Computed values

RhRu4Sc5 (space group P4/mmm) by r2SCAN -> mean Bader charge on scandium atoms 1.50 e, mean Bader charge on ruthenium atoms -1.50 e, mean Bader charge on rhodium atoms -1.46 e
ordered Ba0.75Sr0.2Ca0.05 (space group P4/mmm) by r2SCAN -> mean Bader charge on barium atoms 0.20 e, mean Bader charge on strontium atoms -0.48 e, mean Bader charge on calcium atoms -1.08 e
AgNa6F12 (space group R-3) by r2SCAN -> mean Bader charge on sodium atoms 0.91 e, mean Bader charge on silver atoms 1.57 e, mean Bader charge on fluorine atoms -0.59 e
Ta4ScS8 (space group P63/mmc) by r2SCAN -> mean Bader charge on scandium atoms 1.83 e, mean Bader charge on tantalum atoms 1.68 e, mean Bader charge on sulfur atoms -1.07 e
Mo3Ta13 (space group Amm2) by r2SCAN -> mean Bader charge on tantalum atoms 0.12 e, mean Bader charge on molybdenum atoms -0.52 e
IrGe13Si17P (space group Pm) by r2SCAN -> mean Bader charge on iridium atoms -1.65 e, mean Bader charge on germanium atoms -0.18 e, mean Bader charge on silicon atoms 0.28 e, mean Bader charge on phosphorus atoms -0.76 e
Sn2ScKBr8 (space group P2/m) by r2SCAN+rVV10 -> mean Bader charge on potassium atoms 0.84 e, mean Bader charge on scandium atoms 1.92 e, mean Bader charge on tin atoms 1.23 e, mean Bader charge on bromine atoms -0.65 e
NaScNbP3O12 (space group R3c) by r2SCAN -> mean Bader charge on sodium atoms 0.91 e, mean Bader charge on scandium atoms 2.23 e, mean Bader charge on niobium atoms 3.00 e, mean Bader charge on phosphorus atoms 3.91 e, mean Bader charge on oxygen atoms -1.49 e
Ti3Bi2La2O12 (space group Fmm2) by r2SCAN -> mean Bader charge on lanthanum atoms 2.17 e, mean Bader charge on bismuth atoms 1.98 e, mean Bader charge on titanium atoms 2.32 e, mean Bader charge on oxygen atoms -1.27 e
KLiSb2Se4 (space group Cmcm) by r2SCAN+rVV10 -> mean Bader charge on potassium atoms 0.81 e, mean Bader charge on lithium atoms 0.87 e, mean Bader charge on antimony atoms 1.04 e, mean Bader charge on selenium atoms -0.94 e
ScCu9Sn2 (space group R-3m) by r2SCAN -> mean Bader charge on scandium atoms 1.65 e, mean Bader charge on copper atoms -0.23 e, mean Bader charge on tin atoms 0.20 e
NpY2Li3Se6 (space group C2/m) by r2SCAN -> mean Bader charge on lithium atoms 0.91 e, mean Bader charge on yttrium atoms 1.96 e, mean Bader charge on neptunium atoms 1.79 e, mean Bader charge on selenium atoms -1.41 e
Sb3O4F (space group P21/c) by r2SCAN -> mean Bader charge on antimony atoms 1.99 e, mean Bader charge on oxygen atoms -1.29 e, mean Bader charge on fluorine atoms -0.80 e
Li4GeO4 (space group Cmcm) by r2SCAN -> mean Bader charge on lithium atoms 0.89 e, mean Bader charge on germanium atoms 2.41 e, mean Bader charge on oxygen atoms -1.49 e
La7Zn3N2 (space group Cmmm) by r2SCAN -> mean Bader charge on lanthanum atoms 1.13 e, mean Bader charge on zinc atoms -1.41 e, mean Bader charge on nitrogen atoms -1.84 e
NaNpW2O8 (space group I-4) by r2SCAN+U -> mean Bader charge on sodium atoms 0.91 e, mean Bader charge on neptunium atoms 2.33 e, mean Bader charge on tungsten atoms 3.04 e, mean Bader charge on oxygen atoms -1.16 e
IrNiZr2 (space group Amm2) by r2SCAN -> mean Bader charge on zirconium atoms 1.59 e, mean Bader charge on nickel atoms -1.19 e, mean Bader charge on iridium atoms -1.99 e
CaRh2GaSn (space group P4/nmm) by r2SCAN -> mean Bader charge on calcium atoms 1.45 e, mean Bader charge on rhodium atoms -1.00 e, mean Bader charge on gallium atoms 0.22 e, mean Bader charge on tin atoms 0.34 e
AlGa5Mn6 (space group Cmmm) by r2SCAN -> mean Bader charge on manganese atoms 0.21 e, mean Bader charge on gallium atoms -0.41 e, mean Bader charge on aluminum atoms 0.77 e
Al2Sr3Ge2 (space group C2/m) by r2SCAN -> mean Bader charge on strontium atoms 1.34 e, mean Bader charge on aluminum atoms -0.25 e, mean Bader charge on germanium atoms -1.76 e
AgGeTaO5 (space group C2/c) by r2SCAN -> mean Bader charge on silver atoms 0.73 e, mean Bader charge on germanium atoms 2.51 e, mean Bader charge on tantalum atoms 3.11 e, mean Bader charge on oxygen atoms -1.27 e
Nb2ScRb3O8 (space group P-3m1) by r2SCAN -> mean Bader charge on rubidium atoms 0.86 e, mean Bader charge on scandium atoms 2.17 e, mean Bader charge on niobium atoms 2.63 e, mean Bader charge on oxygen atoms -1.25 e
Pt5La6 (space group C2/m) by r2SCAN -> mean Bader charge on lanthanum atoms 1.42 e, mean Bader charge on platinum atoms -1.70 e
ZnCs3Cl5 (space group I4/mcm) by r2SCAN+rVV10 -> mean Bader charge on cesium atoms 0.87 e, mean Bader charge on zinc atoms 1.15 e, mean Bader charge on chlorine atoms -0.75 e